Mo1 Nb1 Ta2 (Fm-3m) was studied in PET-MAD-S 1.6 (machine-learned potential), where its lowest zone-center optical phonon frequency (negative if imaginary) equals 116.1 cm⁻¹. ordered ZnS0.75Te0.25 (P3m1) was studied in Stillinger-Weber (force field), where its lowest zone-center optical phonon frequency (negative if imaginary) equals 55.18 cm⁻¹. Within DFT (PBEsol), Co1 Ti2 (I4/mmm) (at 8 GPa) is found to have a lowest zone-center optical phonon frequency (negative if imaginary) of 204.5 cm⁻¹. Within DFT (PBEsol), Ni2 Sc3 Zn1 (P4/mmm) (+1.2% biaxial strain in the (100) plane) is found to have a lowest zone-center optical phonon frequency (negative if imaginary) of 92.67 cm⁻¹. NbRh2Hg (I4/mmm) was studied in r2SCAN meta-GGA, where its lowest zone-center optical phonon frequency (negative if imaginary) equals 95.60 cm⁻¹. Pb3 S2 Se2 Sn1 (Cmmm) (at 6 GPa) was studied in r2SCAN meta-GGA, where its lowest zone-center optical phonon frequency (negative if imaginary) equals -49.03 cm⁻¹. Cu1 V3 (Cmmm) (at 10 GPa) was studied in r2SCAN meta-GGA, where its lowest zone-center optical phonon frequency (negative if imaginary) equals 104.9 cm⁻¹. Within DFT (PBEsol), Pd2Ni4ZnCd5 (I4/mmm) is found to have a lowest zone-center optical phonon frequency (negative if imaginary) of 73.58 cm⁻¹. Within r2SCAN+D3(BJ), 1T-VTe2 (P-3m1) (remark: doubtful) is found to have a lowest zone-center optical phonon frequency (negative if imaginary) of 77.91 cm⁻¹. Within DFT (PBEsol), Ba4 Bi4 In1 Tl3 (Cm) (on the lattice of Ba4Tl3InSb4) is found to have a lowest zone-center optical phonon frequency (negative if imaginary) of 33.32 cm⁻¹. ordered Mg0.5Cd0.5Se (P-4m2) (-0.75% biaxial strain in the (100) plane) was studied in DFT (PBEsol), where its lowest zone-center optical phonon frequency (negative if imaginary) equals 38.65 cm⁻¹, its ⟨ε∞⟩ equals 6.000 and its directionally averaged long-wavelength refractive index equals 2.449. Within DFT-LDA, Ag1 Ca1 Pd2 Zn2 (P-3m1) is found to have a lowest zone-center optical phonon frequency (negative if imaginary) of 78.35 cm⁻¹.